Simulation summary

MS-PBEl gives V₇Ge (space group Pm3̄) a volume of the conventional unit cell of 107.0 Å³ and a number of formula units Z of 1.
DFT (r2SCAN) gives Hf2Ta2O9 (space group P21/c) a volume of the conventional unit cell (Z = 4) of 535.1 Å³.
PET-OMat-S (machine-learned potential) gives Hf4CN (space group Cmmm) a unit cell volume of 191.1 Å³, a number of atoms in the cell of 12 and a volume per atom of 15.92 Å³.
PBE+D3(BJ) gives CuLuNI (space group P3m1) a volume of the conventional unit cell of 79.73 Å³, a number of formula units Z of 1 and a volume per atom of 19.93 Å³.
DFT (r2SCAN) predicts that SnAuMg₄ (space group R3̄m) has a unit-cell volume (hexagonal axes, 18 atoms) of 427.9 Å³.
r2SCAN+rVV10 predicts that SrPb2Br6 (space group R-3m) has a unit cell volume (hexagonal axes, Z = 3) of 959.3 Å³.
PBE+D3(BJ) gives Zn₂SbBr (space group R3m) a volume of the conventional unit cell (hexagonal axes) of 343.7 Å³ and a number of atoms in the cell of 12.
PET-MAD-S 1.6 (machine-learned potential) gives MgSe (space group Cm) a unit cell volume of 316.7 Å³ and a number of atoms in the cell of 12.
DFT (r2SCAN) gives Ba4PdIn2O8 (space group I4/mmm) a unit-cell volume (30 atoms) of 508.2 Å³.
HISS predicts that GaInAsSb (space group Pmm2) has a unit cell volume of 224.6 Å³ and a number of formula units Z of 2.
BEEF-vdW predicts that Zn₂Si (space group Fm3̄m) has a unit cell volume (Z = 4) of 210.2 Å³.
DFT (PBE) predicts that NbTiO₄ (space group Pmn2₁) has a conventional cell volume of 135.9 Å³ and a number of atoms in the cell of 12.
DFT (r2SCAN) gives NiFeTa₄ (space group I422) a unit cell volume (Z = 2) of 184.9 Å³.
MACE-MPA-0 (machine-learned potential) predicts that Cu₂LiNaO₂ (space group Immm) has a unit cell volume of 337.9 Å³, a number of formula units Z of 4 and a volume per atom of 14.08 Å³.
DFT-LDA predicts that Ru₂YBP (space group Cmcm) has a unit-cell volume (20 atoms) of 289.9 Å³.
vdW-DF-C09 predicts that PbNb2O6 (space group C2/m) has a conventional cell volume (Z = 2) of 264.8 Å³.
PBE+U predicts that NiRbPO₄ (space group Pna2₁) has a conventional cell volume of 446.0 Å³ and a number of atoms in the cell of 28.
r2SCAN+U+rVV10 gives NaFe2O4 (space group P-1) a unit-cell volume (Z = 1) of 82.39 Å³.
BEEF-vdW gives Be₂NaCsP₂ (space group P3̄m1) a unit cell volume of 124.9 Å³, a number of atoms in the cell of 6 and a volume per atom of 20.81 Å³.
DFT (r2SCAN) gives Bi₄ScLu₃ (space group Pm3̄m) a volume of the unit cell of 233.8 Å³ and a number of formula units Z of 1.
hybrid DFT (HSE06) predicts that MgTe (space group P6₃/mmc) has a cell volume V of 208.8 Å³ and a number of atoms in the cell of 8.
r2SCAN+U gives Ru₂FeSrBa₄O₁₂ (space group Fmm2) a conventional cell volume of 1165 Å³ and a number of formula units Z of 4.
MACE-MPA-0 (machine-learned potential) predicts that Ni₃IrSi₄ (space group Pm) has a cell volume V (8 atoms) of 102.1 Å³.
DFT (r2SCAN) predicts that IrSc₂Ba₃O₉ (space group P3̄m1) has a volume of the conventional unit cell (15 atoms) of 208.5 Å³.